- InBF4 (Pnma): r2SCAN elastic constant (C44) 2.8 GPa, elastic constant (C55) 5.6 GPa, elastic constant (C66) 7.6 GPa
- AgTa(PO₄)₂ (C2/m): r2SCAN nearest neighbours (P–O) 1.48 Å, nearest neighbours (Ta–O) 1.94 Å, nearest neighbours (Ag–O) 2.12 Å
- cubic NaF(100)/tetragonal MgTa₂O₆(100): r2SCAN+rVV10 with HSE06 band edges valence offset (film less substrate) -1.90 eV, conduction offset (film less substrate) 2.50 eV
- MgPd₁₄In (P4/mmm): r2SCAN elastic constant (C11) 247 GPa, elastic constant (C12) 108 GPa, elastic constant (C13) 152 GPa, elastic constant (C33) 202 GPa, elastic constant (C44) 74.4 GPa, elastic constant (C66) 27.5 GPa
- Ti₂Nb₂C₃ (C2/m), (001) surface, 5.3 Å thin film: PBEsol surface energy 2.74 J/m²
- Y₆As₃PSe₂ (C2/m), (001) surface, terminated by As over Y and Se and, on the other side, terminated by Y over Se: r2SCAN mean surface energy 1.50 J/m², mean tensile surface stress averaged over directions 0.3 N/m
- Cu₈Sn₃ (C2/m): HSE06 volume 14.9 Å³ per atom
- AgSrAs (P4/nmm): r2SCAN theoretical band gap 0.15 eV
- titanium oxysulfate (TiO(SO₄)) (C2/c): r2SCAN+rVV10 bulk modulus 79 GPa
- Ti4Pt5Al (P4/mmm): r2SCAN width of hyperbolic range 0.00 eV, mean interband ε2 from 800 to 2500 nm 41
- BiGaO₃ (R3c), negative charge carriers (e⁻): HSE06 with spin–orbit coupling highest power factor over relaxation time (300 K) 9.7 ×10¹⁰ W/(m K² s), highest power factor over relaxation time (600 K) 25 ×10¹⁰ W/(m K² s), highest power factor over relaxation time (900 K) 41 ×10¹⁰ W/(m K² s)
- magnesium fluoride (MgF₂) (Imma): r2SCAN distance to the next valence band 0.02 eV
- ZrRhIrPt (Pmmm): r2SCAN resistivity times mean free path along worst axis 10.9 ×10⁻¹⁶ Ω m²
- CrV₂O₆ (C2/m): r2SCAN+U mean Bader charge (Cr) 1.91 e, mean Bader charge (V) 2.29 e, mean Bader charge (O) -1.08 e
- molybdenum tetraphosphide (MoP₄) (C2/c): r2SCAN with spin–orbit coupling (remark: The undoped crystal's own electrons and holes change the coefficient by 10 μV/K or more up to 10²⁰ per cm³ at 300 K, up to 10²⁰ at 600 K and up to 10²⁰ at 900 K, and the second set's often at heavier doping and lower temperature too. Those values, of which some even have their sign reversed, hang on the overlap, and on giving electrons and holes the same relaxation time. r2SCAN can close a real gap. HSE06 gives these bands a gap of 0.03 eV) undoped Seebeck coefficient (300 K) -14 μV/K, undoped Seebeck coefficient (600 K) -19 μV/K, undoped Seebeck coefficient (900 K) -16 μV/K
- n = 3 Ruddlesden–Popper Sr₄Ti₃O₁₀, interstitial aluminum atom: r2SCAN volume that one added Al atom takes up 17.9 Å³, change of the cell's net moment with one Al atom added 2.19 μB
- C₆N₆O₃ (P2₁/c), pressurized to 2 GPa: r2SCAN+D3(BJ) (remark: without LO-TO splitting) top optical phonon 2340 cm⁻¹
- C₁₄H₁₀Br₂Cu₂N₄ (C2/c), sulfur-on-nitrogen substitution, 8f lattice site located at 0.07, 0.27, 0.09: r2SCAN+rVV10 with HSE06 band edges (remark: further charges may be stable) transition level above valence band (0/-1) 1.60 eV
- TmCuAl (P6̄2m): r2SCAN shear modulus 47.3 GPa, Young's modulus 122 GPa, Poisson ratio 0.29, density 7.90 g/cm³, hydrostatic bulk modulus 94.7 GPa, universal anisotropy index 1.2
- tetragonal silver mercury iodide: r2SCAN with spin–orbit coupling undoped conductivity over relaxation time (a, 900 K) 0.0012 ×10¹⁸ per Ω m s, undoped conductivity over relaxation time (c, 900 K) 0.0011 ×10¹⁸ per Ω m s
- BaAu₆Sb₄ (P6̄): r2SCAN reflectance (450 nm) 57 %, reflectance (550 nm) 57 %, reflectance (633 nm) 58 %, reflectance (650 nm) 58 %
- Ta2ZrTiSi4 (Pm), on the lattice of Hf2ZrTiSi4: r2SCAN mean distance to the nearest neighbour 2.556 Å, mean distance from the Ta site to its 7 nearest neighbours 2.729 Å
- SrSO3 (P21/m): r2SCAN electron mass (at 22° from the normal to the bc plane) 0.85 m_e, electron mass (along b) 1.2 m_e, electron mass (at 8° from [10−1]) 1.5 m_e
- Sr₂FeO₃F (P4/nmm), (101) surface, terminated by a half layer of Fe₂O₂ over OF, from the bulk band edges: HSE06 surface ionization energy 5.14 eV